DFT results

Br6Li2Te (space group P-31m) / rVV10 / cell volume V (Z = 1): 248.4 Å³
Au2TaF3 (space group C2/c) / r²SCAN / cell volume V: 1533 Å³ / number of formula units Z: 16
Nb7Pb (space group I4/mmm) / GFN1-xTB (tight binding) / cell volume V: 314.8 Å³ / number of atoms in the cell: 16
H6PbZn (space group R-3m) / r²SCAN / cell volume V (hexagonal axes, 24 atoms): 221.8 Å³
Cd2Mg3S3Se2 (space group R3m) / GGA-PBEsol / cell volume V (hexagonal axes): 742.4 Å³ / number of formula units Z: 3
oldhamite (CaS) / PBEsol+D3(BJ) / cell volume V (8 atoms): 173.6 Å³
half-Heusler BiPtTb / BEEF-vdW / cell volume V: 320.5 Å³ / number of atoms in the cell: 12
GeMgPb3Te5 (space group R3m) / r²SCAN / cell volume V (hexagonal axes, 30 atoms): 943.9 Å³
BiSe3Sn (space group R-3) / HSE06+D3 / cell volume V (hexagonal axes): 894.9 Å³ / number of formula units Z: 6 / volume per atom: 29.83 Å³
RhScSi (space group Pnma) / HSE / cell volume V: 189.4 Å³ / number of atoms in the cell: 12
CdCl4Na2 (space group I-42d) / r²SCAN+rVV10 / cell volume V (Z = 4): 681.8 Å³ / volume per atom: 24.35 Å³
Rb5CuO2(CO3) (space group Pmm2) / r²SCAN / cell volume V (Z = 1): 283.1 Å³ / volume per atom: 23.59 Å³